TlInS2(0001)/CaF2(111) by r2SCAN+rVV10 with HSE06 band edges => band offset VBM(TlInS2) − VBM(CaF2) 5.50 eV, band offset CBM(TlInS2) − CBM(CaF2) -3.21 eV
Ga4GeO8(20-1)/PbI2(0001) [4H polytype] by r2SCAN+rVV10 with HSE06 band edges => band offset VBM(Ga4GeO8) − VBM(PbI2) -3.24 eV
Fd-3m Si(111) on C2/c BiVO4(110) by r2SCAN+rVV10 with HSE06 band edges => band offset VBM(Si) − VBM(BiVO4) 2.37 eV, band offset CBM(Si) − CBM(BiVO4) 0.347 eV
ZnO(0001)A/AgScSe2(10-10) by r2SCAN+rVV10 with HSE06 band edges => band offset VBM(ZnO) − VBM(AgScSe2) -1.91 eV, band offset CBM(ZnO) − CBM(AgScSe2) -0.74 eV
hexagonal CdSe(10-10)/Ca4As2O(001) by r2SCAN+rVV10 with HSE06 band edges => band offset VBM(CdSe) − VBM(Ca4As2O) -0.59 eV, band offset CBM(CdSe) − CBM(Ca4As2O) -1.00 eV
InGaAs2(001) [zincblende (100)]/CdSnAs2(100), fit 4 by r2SCAN+rVV10 (remark: not checked against measurements) => band offset VBM(InGaAs2) − VBM(CdSnAs2) 0.03 eV, band offset CBM(InGaAs2) − CBM(CdSnAs2) 0.26 eV
BeO(11-20)/ZnTe(110) by r2SCAN+rVV10 with HSE06 band edges => band offset VBM(BeO) − VBM(ZnTe) -3.22 eV, band offset CBM(BeO) − CBM(ZnTe) 4.34 eV
HgCdTe2(100) [zincblende (110)]/CaZrO3(001) by r2SCAN+rVV10 with HSE06 band edges => band offset VBM(HgCdTe2) − VBM(CaZrO3) 2.69 eV, band offset CBM(HgCdTe2) − CBM(CaZrO3) -2.51 eV
LaOCl(001)/NdOCl(001) by r2SCAN+rVV10 with HSE06 band edges (remark: 4f levels left out) => band offset VBM(LaOCl) − VBM(NdOCl) -0.215 eV, band offset CBM(LaOCl) − CBM(NdOCl) -0.552 eV
ZnPdF6(0001)/hexagonal MoTe2(0001) by r2SCAN+rVV10 with HSE06 band edges => band offset VBM(ZnPdF6) − VBM(MoTe2) -3.23 eV, band offset CBM(ZnPdF6) − CBM(MoTe2) -0.535 eV
ScN(100)/HfSe3(001) by r2SCAN+rVV10 with HSE06 band edges => band offset VBM(ScN) − VBM(HfSe3) -0.01 eV, band offset CBM(ScN) − CBM(HfSe3) 0.08 eV
Lu2Ti2O7(100)/tetragonal HfO2(001) by r2SCAN+rVV10 with HSE06 band edges => band offset VBM(Lu2Ti2O7) − VBM(HfO2) -0.42 eV, band offset CBM(Lu2Ti2O7) − CBM(HfO2) -2.46 eV
MgTiO3(01-12)/Si(110), fit 2 by r2SCAN+rVV10 with HSE06 band edges => band offset VBM(MgTiO3) − VBM(Si) -4.01 eV, band offset CBM(MgTiO3) − CBM(Si) 0.141 eV
Fm-3m PbSe(110) on Fd-3m Lu2Sn2O7(110) by r2SCAN+rVV10 with HSE06 band edges => band offset VBM(PbSe) − VBM(Lu2Sn2O7) 2.66 eV, band offset CBM(PbSe) − CBM(Lu2Sn2O7) -1.48 eV
Sr4As2O(001)/cubic SrZrO3(100) by r2SCAN+rVV10 with HSE06 band edges => band offset VBM(Sr4As2O) − VBM(SrZrO3) 3.04 eV, band offset CBM(Sr4As2O) − CBM(SrZrO3) -0.0591 eV
Cmc21 K2Se3(110) on R-3m CuAlO2(01-12) by r2SCAN+rVV10 with HSE06 band edges => band offset VBM(K2Se3) − VBM(CuAlO2) 0.396 eV, band offset CBM(K2Se3) − CBM(CuAlO2) -1.62 eV
Fm-3m GeTe(100) on Fm-3m CrN(100) by r2SCAN+rVV10 with HSE06 band edges => band offset VBM(GeTe) − VBM(CrN) 0.66 eV, band offset CBM(GeTe) − CBM(CrN) -0.68 eV
CuAlTe2(110)/ZnTe(110) by r2SCAN+rVV10 with HSE06 band edges => band offset VBM(CuAlTe2) − VBM(ZnTe) 0.166 eV, band offset CBM(CuAlTe2) − CBM(ZnTe) 0.243 eV
AlP(110)/CuAlSe2(110), fit 2 by r2SCAN+rVV10 with HSE06 band edges (remark: this method missed its lab check) => band offset VBM(AlP) − VBM(CuAlSe2) -0.30 eV, band offset CBM(AlP) − CBM(CuAlSe2) -0.35 eV
BiCuS2(001)/Nd2O2Te(103) by r2SCAN+rVV10 with HSE06 band edges (remark: 4f levels left out) => band offset VBM(BiCuS2) − VBM(Nd2O2Te) -0.84 eV, band offset CBM(BiCuS2) − CBM(Nd2O2Te) -1.81 eV
hexagonal BN(0001)/cubic CdSe(110) by r2SCAN+rVV10 with HSE06 band edges => band offset VBM(BN) − VBM(CdSe) -0.514 eV, band offset CBM(BN) − CBM(CdSe) 3.61 eV
BaS(100)/Ba5Sb4(001) by r2SCAN+rVV10 with HSE06 band edges => band offset VBM(BaS) − VBM(Ba5Sb4) -2.18 eV, band offset CBM(BaS) − CBM(Ba5Sb4) 0.172 eV
Al5C3N(0001)/ZrSiO4(100) by r2SCAN+rVV10 with HSE06 band edges => band offset VBM(Al5C3N) − VBM(ZrSiO4) 4.20 eV, band offset CBM(Al5C3N) − CBM(ZrSiO4) 0.00820 eV
Fm-3m GeTe(111) on P63/mmc MoTe2(0001), fit 2 by r2SCAN+rVV10 with HSE06 band edges => band offset VBM(GeTe) − VBM(MoTe2) 0.895 eV, band offset CBM(GeTe) − CBM(MoTe2) -0.0317 eV